Computed values

We ran r²SCAN+rVV10 on monoclinic InSn2Te2Br (P21/m) and found that its conventional cell volume (12 atoms) is 384.8 Å³. We ran r²SCAN-L on hexagonal Sr2PdAgP2 (P-6m2) and found that its volume of the conventional unit cell (Z = 1) is 136.9 Å³. We ran r2SCAN meta-GGA on Y4AgAu3Te2 (Imm2) and found that its volume of the conventional unit cell is 534.5 Å³, its number of formula units Z is 2 and its volume per atom is 26.72 Å³. When ZnGeN2 (I-42d) is calculated with r2SCAN meta-GGA, the unit cell volume is 181.1 Å³ and the number of formula units Z is 4. We ran r²SCAN+rVV10 on YP5 (P21/m) and found that its unit-cell volume is 242.4 Å³, its number of formula units Z is 2 and its volume per atom is 20.20 Å³. We ran PET-OMat-S (machine-learned potential) on trigonal CsRbZn2Sb2 (P-3m1) and found that its volume of the conventional unit cell is 217.5 Å³ and its number of formula units Z is 1. We ran r2SCAN meta-GGA on hexagonal SnO (P63mc) and found that its unit-cell volume is 86.88 Å³ and its number of formula units Z is 2. We ran r2SCAN meta-GGA on orthorhombic Lu2CoBe2B6 (Cmmm) and found that its cell volume (22 atoms) is 209.9 Å³ and its volume per atom is 9.540 Å³. When triclinic Ca4Nb2O9 (P1) is calculated with r2SCAN meta-GGA, the volume of the unit cell (60 atoms) is 771.0 Å³ and the volume per atom is 12.85 Å³. When monoclinic Gd2MgPtO6 (P21/c) is calculated with r2SCAN meta-GGA, the volume of the conventional unit cell is 235.2 Å³ and the number of atoms in the cell is 20. When tetragonal ordered Nb4NiSn0.5Si0.5 (P422) is calculated with PET-MAD-S 1.6 (machine-learned potential), the unit cell volume (12 atoms) is 202.9 Å³. When hexagonal ZrPtSi (P-62m) is calculated with PET-MAD-S 1.6+D3(BJ) (machine-learned potential), the volume of the unit cell (9 atoms) is 145.9 Å³. We ran r2SCAN meta-GGA on cubic Ca3GaN (Pm-3m) and found that its cell volume is 114.1 Å³ and its number of atoms in the cell is 5. When orthorhombic LaPd4Zn (Cmmm) is calculated with DFT (PBEsol), the unit-cell volume is 211.3 Å³ and the number of formula units Z is 2. We ran r2SCAN meta-GGA on orthorhombic InS (Immm) and found that its unit cell volume is 212.4 Å³ and its number of atoms in the cell is 8. When orthorhombic RhGeP (Pmn21) is calculated with r2SCAN meta-GGA, the unit cell volume is 94.56 Å³ and the number of formula units Z is 2. When tetragonal KAuCl3 (I4/mmm) is calculated with r²SCAN+rVV10, the volume of the conventional unit cell (20 atoms) is 550.0 Å³. We ran r²SCAN+D3(BJ) on tetragonal In2SbBi (P-4m2) and found that its cell volume (4 atoms) is 145.4 Å³. When Ta2TiVC4 (C2/m) is calculated with DFT (PBEsol), the unit cell volume is 163.0 Å³ and the number of atoms in the cell is 16. When BaLuCuNiO5 (P4mm) is calculated with MACE-MPA-0 (machine-learned potential), the unit-cell volume (9 atoms) is 112.9 Å³. We ran r²SCAN+U on tetragonal Sr4Fe3IrO12 (P4/m) and found that its unit cell volume is 239.2 Å³, its number of formula units Z is 1 and its volume per atom is 11.96 Å³. When trigonal ordered Mg0.375Cd0.625S0.625Te0.375 (P3m1) is calculated with PET-OMat-S (machine-learned potential), the volume of the conventional unit cell is 458.8 Å³ and the number of atoms in the cell is 16. When double perovskite Ba2ZnWO6 is calculated with r²SCAN+D3, the unit cell volume (Z = 4) is 531.6 Å³. When triclinic BaTmCo4O7 (P1) is calculated with r²SCAN+U, the cell volume (Z = 2) is 348.7 Å³ and the volume per atom is 13.41 Å³.